Computed values

Na3CeTh2Te6 (space group C2/m, No. 12)
functional: hybrid DFT (HSE06)
calculated band gap Eg: 0.00 eV

Rb2PbPuBr8 (space group P2/m)
functional: r2SCAN+U
energy above the convex hull: 81 meV atom⁻¹
ρ_calc: 4.22 g/cm³

PtNiO4 (space group C2/m, No. 12)
functional: r2SCAN+D3(BJ)
lowest zone-center optical phonon frequency (negative if imaginary): 201.0 cm-1

SrAuGa (space group Imm2, No. 44)
functional: Eliashberg theory (on r2SCAN's linear response, with PBEsol's spin-orbit correction)
r2SCAN electronic specific heat coefficient γ, including any spin-orbit correction: 5.08 mJ/(mol K²)
anisotropic Eliashberg Tc (r2SCAN, with any spin-orbit correction): 0.4 K
λep (r2SCAN, with any SOC correction): 0.45
isotropic Eliashberg Tc (r2SCAN, SOC-corrected where applicable): 0.4 K
clean-limit London penetration depth (r2SCAN, with any spin-orbit correction): 67 nm
coherence length ξ of the defect-free superconductor from r2SCAN, with any correction for spin-orbit interaction: 1193 nm

Ti3NbSi8 (space group Cm, No. 8)
functional: vdW-DF
remark: doubtful: it includes the strain energy of another functional's geometry
excess enthalpy over a mechanical mixture of Cmcm NbSi2 and Cmcm TiSi2: -1.106 meV atom⁻¹

Ag2In2Se3S (space group C2)
functional: r2SCAN + spin-orbit coupling
remark: The undoped crystal's own electrons and holes change the coefficient by 10 μV/K or more up to 10¹⁸ per cm³ at 600 K and up to 10¹⁹ at 900 K, and the second set's often at heavier doping and lower temperature too. Those values, of which some even have their sign reversed, hang on the gap, and on giving electrons and holes the same relaxation time. r2SCAN usually makes a gap too narrow. HSE06 gives these bands a gap of 1.15 eV
Seebeck coefficient along the maximum-conductivity direction at zero doping and T = 600 K: -363 μV/K
Seebeck coefficient along the maximum-conductivity direction at zero doping and T = 900 K: -264 μV/K
intrinsic S at T = 600 K along the principal axis with the second-largest σ: -415 μV/K
intrinsic S at T = 900 K along the principal axis with the second-largest σ: -284 μV/K
thermopower S at 600 K (undoped, direction of third-highest electrical conductivity): -444 μV/K
thermopower S at 900 K (undoped, direction of third-highest electrical conductivity): -299 μV/K

dolomite CaMg(CO3)2
functional: DFT (r2SCAN)
bandgap temperature coefficient dE_g/dT at 300 K: -1.30 meV/K
zero-point renormalization of the band gap: -1139 meV
total bandgap shift (zero-point + thermal) at 300 K: -1350 meV
ΔEg (0 K → 300 K): -211 meV
mean optical dielectric constant: 2.70

xanthiosite (Ni3(AsO4)2) (space group P21/c, No. 14)
functional: hybrid DFT (HSE06)
calculated band gap Eg: 4.33 eV

Co2(SeO3)F2 (space group Pnma), at 600 K
functional: r2SCAN+U
lattice contribution to the thermal conductivity parallel to a: 2.5 W/(m K)
lattice thermal conductivity κl in the b direction: 3.6 W/(m K)
c-axis phonon thermal conductivity kph: 2.1 W/(m K)

Rb2NaRhH6 (space group P-3m1, No. 164)
functional: hybrid DFT (HSE06)
calculated band gap Eg: 4.48 eV

MgO (space group Ibam, No. 72)
functional: DFT (r2SCAN)
formation energy per atom: -2.88 eV atom⁻¹
experiment: MgO (Fm-3m): formation enthalpy = -601.6 kJ/mol

monoclinic ZrSe3(001)/cubic InSb(110)
functional: r2SCAN+rVV10
separation work: 0.20 J/m²
shortest interfacial contact distance: 2.70 Å
interface dipole potential: 0.94 eV

Ti (space group P6/mmm), -1.5% uniaxial strain along [0001]
functional: HSEsol
remark: without LO-TO splitting
highest-frequency Γ mode without LO–TO splitting: 260 cm-1

NaSrPaZrO6 (space group P-1)
functional: DFT (r2SCAN)
formation energy per atom: -3.43 eV atom⁻¹

LuBiO3 (010) (space group Pnma, No. 62), terminated by half a plane of BiO over O
functional: DFT (r2SCAN)
outward shift δz of outer Bi atoms with respect to mid-slab: 0.14 Å
outward shift δz of outer O atoms with respect to mid-slab: -0.27 Å

Pb2Sn2HgS5 (space group Cm, No. 8), -0.75% (010) biaxial strain
functional: r2SCAN+rVV10
elastic strain energy: 0.935 meV atom⁻¹
average in-plane normal stress (+ tensile, − compressive): -0.806 GPa